We ran optB88-vdW on Na3CaYSe4 (sodium calcium yttrium selenide) (P-43m, cubic) and found that its unit cell volume is 277.3 Å³, its number of formula units Z is 1 and its volume per atom is 30.81 Å³.
We ran MACE-MPA-0 (machine-learned potential) on CoAu (P4/mmm) and found that its unit cell volume (2 atoms) is 29.28 Å³.
When Co4AlGa2Ge (cobalt aluminum gallium germanide) (Pmmm, orthorhombic) is calculated with GGA-PBEsol, the cell volume V is 91.97 Å³ and the number of formula units Z is 1.
We ran r²SCAN on Ir6Ge (iridium germanide) (C2/m, monoclinic) and found that its conventional cell volume (Z = 8) is 831.0 Å³.
When YbFe4Ge2 (ytterbium iron germanide) (P42/mnm, tetragonal) is calculated with GGA-PBEsol, the unit cell volume is 188.3 Å³ and the number of atoms in the cell is 14.
We ran optB88-vdW on Pd2Ag2Al (I4/mmm) and found that its volume of the conventional unit cell is 158.4 Å³, its number of atoms in the cell is 10 and its volume per atom is 15.84 Å³.
When Li2Ti3NbO8 (lithium titanium niobium oxide) (P4332, cubic) is calculated with r²SCAN, the cell volume (Z = 4) is 607.3 Å³ and the volume per atom is 10.85 Å³.
We ran r²SCAN on sulvanite-type copper tantalum sulfide and found that its unit cell volume is 165.9 Å³ and its number of atoms in the cell is 8.
When matlockite-type lead bromofluoride is calculated with BEEF-vdW, the unit-cell volume is 152.2 Å³ and the number of atoms in the cell is 6.
When NbWMoS6 (niobium tungsten molybdenum sulfide) (Cm, monoclinic) is calculated with GFN1-xTB (tight binding), the unit cell volume is 300.2 Å³, the number of formula units Z is 2 and the volume per atom is 16.68 Å³.
We ran vdW-DF2 on Ti2WB2 (titanium tungsten boride) (P4/mbm, tetragonal) and found that its unit cell volume (10 atoms) is 120.7 Å³.
We ran HSE on the Mn-Au compound MnAu2 (I4/mmm, tetragonal) and found that its volume of the unit cell is 102.9 Å³, its number of formula units Z is 2 and its volume per atom is 17.14 Å³.
We ran r²SCAN on La2RuTe (lanthanum ruthenium telluride) (R-3m, rhombohedral) and found that its volume of the unit cell (hexagonal axes) is 361.5 Å³ and its number of atoms in the cell is 12.
When the Zr-Pd compound ZrPd3 (Pm-3m, cubic) is calculated with GGA-PBEsol, the volume of the conventional unit cell (Z = 1) is 62.52 Å³.
We ran GGA-PBEsol on Ti2Ru6B (Fm-3m) and found that its unit cell volume is 475.6 Å³, its number of atoms in the cell is 36 and its volume per atom is 13.21 Å³.
When the Lu-Sn compound Lu5Sn3 (P63/mcm, hexagonal) is calculated with r²SCAN, the conventional cell volume is 418.2 Å³ and the number of atoms in the cell is 16.
When Sr2HfTiO6 (strontium hafnium titanium oxide) (I4/m, tetragonal) is calculated with MACE-MPA-0 (machine-learned potential), the unit cell volume (20 atoms) is 261.7 Å³.
We ran r²SCAN on monoclinic neodymium orthophosphate and found that its unit cell volume (24 atoms) is 294.7 Å³ and its volume per atom is 12.28 Å³.
When CaCd3O2S2 (Pmm2, orthorhombic) is calculated with HSE, the conventional cell volume (Z = 1) is 143.5 Å³.
We ran rigid-ion Morse (force field) on Zr2GeSiO8 (Imm2, orthorhombic) and found that its unit cell volume is 263.0 Å³, its number of atoms in the cell is 24 and its volume per atom is 10.96 Å³.
When the Fe-Co-Al compound FeCoAl2 (P4/mmm, tetragonal) is calculated with r²SCAN (remark: doubtful), the cell volume is 46.30 Å³, the number of atoms in the cell is 4 and the volume per atom is 11.58 Å³.
When tetragonal scheelite BVO is calculated with PET-OMAD-S+D3(BJ) (machine-learned potential), the unit cell volume is 295.8 Å³ and the number of atoms in the cell is 24.
When NaV2O5 (sodium vanadium oxide) (Pmmn, orthorhombic) is calculated with HSEsol, the unit cell volume (Z = 2) is 191.5 Å³.
We ran GFN1-xTB (tight binding) on Ag2BrI (R3m, rhombohedral) and found that its unit cell volume (hexagonal axes) is 406.4 Å³, its number of atoms in the cell is 12 and its volume per atom is 33.87 Å³.